Simulation summary

Compound	Space group	Functional	Result
SnCu₄Be₂GeS₈	C2	PET-MAD-S 1.6 (machine-learned potential)	unit-cell volume (32 atoms) 568.5 Å³
CdGaSbTe	I212121	r²SCAN+rVV10	unit cell volume (16 atoms) 503.8 Å³; volume per atom 31.49 Å³
alpha-GeTe	R3m	r2SCAN meta-GGA	cell volume (hexagonal axes, 6 atoms) 167.4 Å³
Be₂BaN₂	I4/mcm	r²SCAN+rVV10	unit-cell volume (Z = 4) 266.6 Å³